Fe2Co2In (R-3m) by PBEsol → mean atomic volume 12.5 Å³/atom
CdSnGeZnO4 (Pm) by LDA → mean atomic volume 13.6 Å³/atom
LaMgGe (P4/nmm) by r2SCAN → mean atomic volume 24.8 Å³/atom
K2GaSbBr6 (R3) by r2SCAN+rVV10 → mean atomic volume 34.6 Å³/atom